First-principles data

1. Mg3TaRh4 (Pmmm), (010) surface, ending in MgTaRh2 over Mg2Rh2: DFT-r2SCAN work function Φ 4.5 eV
2. Sr-Ca-Ag compound Sr<sub>2</sub>CaAg<sub>6</sub>, (10-10) thin film, ~7 Å slab cut parallel to {11-20} of the hexagonal parent structure, with Au occupying the outermost Ag sites: HSEsol (remark: doubtful: the k-mesh, or the interpolation on it, may be too coarse) work function Φ 3.4 eV
3. Mo<sub>6</sub>SbS<sub>8</sub> (10-11) (R-3), Sb termination above S: DFT-r2SCAN work function Φ 3.9 eV
4. Ti-Pd-Sn compound TiPd<sub>2</sub>Sn, (110) thin film, approximately 9 Å thick, with Pt on the outermost Pd sites: MVS work function Φ 4.4 eV
5. Cu<sub>5</sub>Cr<sub>2</sub>O<sub>10</sub> (copper chromium oxide) (P-1), (010)-oriented surface, O (out of CuO) termination above O (out of CrO), Cr (out of CrO), O, Cu (out of CuO) and O: DFT-r2SCAN work function Φ 6.4 eV
6. Ru-Cu-Zn compound RuCuZn<sub>2</sub> (Cmcm), (110)-oriented surface: DFT-r2SCAN work function Φ 4.7 eV
7. Ta-Ru-Pt compound Ta<sub>2</sub>RuPt (C2/m), (001)-oriented surface, slab thickness = 4.8 Å: BEEF-vdW work function Φ 5.1 eV
8. La-Rh-In compound LaRhIn<sub>5</sub> (P4/mmm), (001)-oriented surface, LaIn termination above 2 In: DFT-r2SCAN work function Φ 3.1 eV
9. CsCl-type GdAl (111) (Pm-3m): DFT-r2SCAN work function Φ 3.6 eV
10. Zr<sub>3</sub>P (zirconium phosphide) (P4<sub>2</sub>/n), (001)-oriented surface, Zr (out of ZrP) termination above P (out of ZrP), Zr, Zr, Zr, Zr, ZrP, ZrP and Zr: DFT-r2SCAN work function Φ 3.6 eV
11. Ca-Au-Cd compound CaAu<sub>2</sub>Cd<sub>5</sub> (Immm), (110)-oriented surface: DFT-PBEsol work function Φ 3.4 eV
12. Sc-Ru-In compound ScRuIn, (10-10) thin film, ≈11-Å-thick layer with the outermost In substituted by Cd, indices in the ordered crystal's lattice basis: v2-sregTM work function Φ 4.1 eV
13. Sc2MoAl3 (R-3m), (02-21) surface: DFT-r2SCAN work function Φ 3.7 eV
14. LiRh2Bi (Fm-3m), (221) surface: DFT-r2SCAN work function Φ 3.9 eV
15. Hf-Ga-Al compound HfGaAl (P4/nmm), (001)-oriented surface, slab thickness = 20.9 Å: r2SCAN+D3(BJ)-ATM work function Φ 4.2 eV
16. Ag-Cu compound AgCu<sub>3</sub> (P4/mmm), (110)-oriented surface, slab thickness = 7.6 Å: DFT-HSE06 work function Φ 4.2 eV